First-principles data

BiInO2S in I4mm
functional: vdW-DF-cx
unit cell volume: 168.6 Å³
number of atoms in the cell: 10
volume per atom: 16.86 Å³

SnGe5Si2 in Amm2
functional: r2SCAN meta-GGA
volume of the unit cell: 376.4 Å³
number of atoms in the cell: 16
volume per atom: 23.52 Å³

La₃Bi₅O₁₂ in I-43m
functional: HSE06 hybrid DFT
cell volume (Z = 4): 1466 Å³

Tl₄SiGeS₁₀ in P1
functional: PET-OMat-S (machine-learned potential)
cell volume: 488.6 Å³
number of formula units Z: 1

Sc₆TeO₁₂ in R-3
functional: MACE-MPA-0+D3(BJ) (machine-learned potential)
unit cell volume (hexagonal axes, 57 atoms): 656.0 Å³

DyHf2Zr in Pmm2
functional: DFT (PBEsol)
volume of the conventional unit cell (Z = 1): 92.40 Å³

Ce₃B₂N₄ in Immm
functional: DFT (PBE)
cell volume V: 231.1 Å³
number of formula units Z: 2

LaGaO3 in Pm-3m
functional: MACE-MPA-0 (machine-learned potential)
cell volume V (Z = 1): 59.86 Å³

K₂Cu₂CrTe₄ in C2/m
functional: r²SCAN+rVV10
unit cell volume: 479.7 Å³
number of formula units Z: 2
volume per atom: 26.65 Å³

Au₄Ga₃ in I4/mmm
functional: r2SCAN meta-GGA
unit cell volume (Z = 2): 243.0 Å³

BC8 Sn
functional: GFN1-xTB (tight binding)
cell volume V: 479.7 Å³
number of atoms in the cell: 16

Nb2FePtSn2 in I-42d
functional: DFT (PBEsol)
cell volume (24 atoms): 445.7 Å³

RhIr in C2/m
functional: r2SCAN meta-GGA
unit cell volume (Z = 4): 111.6 Å³
volume per atom: 13.95 Å³

Ta₅Ru in C2/m
functional: DFT (PBEsol)
unit cell volume: 201.7 Å³
number of formula units Z: 2

Pb2CdF6 in I4/mmm
functional: optB86b-vdW
cell volume V: 286.9 Å³
number of formula units Z: 2

Lu₃ZrTe₄ in Pm-3m
functional: PET-OMAD-S (machine-learned potential)
unit cell volume: 210.8 Å³
number of formula units Z: 1

MgTiAu₄ in Cmmm
functional: PET-OMAD-S (machine-learned potential)
unit-cell volume: 199.9 Å³
number of atoms in the cell: 12

La₂Sn in P6₃/mmc
functional: PET-OMat-S (machine-learned potential)
volume of the unit cell: 192.5 Å³
number of atoms in the cell: 6

RbNiCl₃ in Pm-3m
functional: r²SCAN+U
cell volume V (Z = 1): 115.6 Å³

Sb₂InSn in P4/mmm
functional: HSE06 hybrid DFT
cell volume V (4 atoms): 113.4 Å³

Sr₄Hf₄O₁₁ in Pmm2
functional: r2SCAN meta-GGA
volume of the unit cell (19 atoms): 273.8 Å³

ZrNiCu in P-62m
functional: SevenNet-0 (machine-learned potential)
remark: doubtful: it relaxed to a cell whose proportions differ from the given one's by over 8%
cell volume V: 135.9 Å³
number of atoms in the cell: 9

MgPt₂Sn in I4/mmm
functional: MACE-MPA-0 (machine-learned potential)
remark: doubtful: it relaxed to a cell whose proportions differ from the given one's by over 8%
conventional cell volume (Z = 2): 138.6 Å³

ScPt₅Sb in P4/mmm
functional: r2SCAN meta-GGA
unit cell volume: 121.1 Å³
number of formula units Z: 1